r2SCAN gives InTiWN<sub>2</sub> (space group No. 99) a crystal density of 8.97 g/cm3, a cohesive energy of the solid of 5.84 eV atom⁻¹ and a density of states at the Fermi level of 0.32 per eV per atom.